| Crystal | Symmetry | Case | Theory | Remark | Calculated electronic band gap [eV] | observed |
|---|---|---|---|---|---|---|
| Ba₂MgRhO₆ | Fm3̄m | - | v2-sregTM | not the ground state | 0.0 | - |
| Sr₆(BP₄O₁₆)(PO₄) | I4̄c2 | - | r²SCAN | - | 5.5 | - |
| V₃Mo₈(100) | C2/m | t_film = 4.7 Å | HSE | - | 0.0 | - |
| Nb₈NiRu₃ | C2/m | - | HSE | - | 0.0 | - |
| La2Au3Al4Ge | P-4m2 | -1% uniaxial strain along [100] | r²SCAN+SOC | - | 0.0 | - |
| Sr₂LaFe₃O₉ | P3̄m1 | - | HSE | - | 0.6 | - |
| Rb₃GeF₇ | R3̄m | - | HSE | - | 6.6 | - |
| ZnAlCrO₄ | Imma | - | HSE | - | 5.0 | - |
| Ta₃Ga₄ | Immm | - | BEEF-vdW | - | 0.0 | - |
| ZrFe3 | P63/mmc | - | r²SCAN | - | 0.0 | - |
| SZO | R3c | - | HSE | - | 5.3 | - |
| Fe3V(PO4)6 | R3 | - | r²SCAN+U | - | 0.0 | - |
| Zn₂Te₃O₇(TeO₃) | Pnma | - | HSE | - | 4.0 | - |
| Ga₂SiGeO₆ | P31m | - | SCAN+rVV10 | - | 3.7 | - |
| Ac₃InS₆ | Cmc2₁ | - | HSE | - | 3.4 | - |
| Sc2TiVO6 | R3 | - | HSE | not the ground state | 1.6 | - |
| Nb5Al3C | P63/mcm | - | r²SCAN | - | 0.0 | - |
| Ba₃SrRh₂O₉ | P3̄m1 | - | WC | - | 0.0 | - |
| rhombohedral titanium trifluoride | - | - | r²SCAN+rVV10 | - | 0.3 | - |
| Ti3Pt3Ge2Si | Imm2 | +1.6% biaxial strain in the (001) plane | HLE17 | - | 0.8 | - |
| SrLaAgTeS2 | Cmcm | - | HSE | - | 1.9 | - |
| ordered Hg₀.₅Zn₀.₅Te | P4̄m2 | biaxially strained by +3% in the (001) plane | TASK | - | 0.9 | - |
| BaLaGaS4 | P21/m | - | r²SCAN+rVV10 | - | 2.0 | - |
| KF | P63/mmc | - | HSE | - | 7.8 | KF (rock-salt, Fm-3m): band gap 11.0 eV (approximate) |
| TlSrSbI₆ | P312 | - | HSE | - | 2.4 | - |
| YCrO3 | Pnma | - | WC | not the ground state | 1.1 | - |
| TlSe-type KInS₂ | I4/mcm | - | r²SCAN+rVV10 | - | 2.7 | - |
| PtRh2Cu | Cmmm | - | HSE | - | 0.0 | - |
| SrAgTaS₄ | P2₁/m | - | HSE | - | 2.9 | - |
| CuHgInTe₃ | Cm | - | HSE | - | 0.5 | - |
| Ca₃GaO | Pm3̄m | biaxially strained by -0.8% in the (001) plane | HSEsol | - | 0.0 | - |
| Fe3GaN | R-3m | - | r²SCAN | - | 0.0 | - |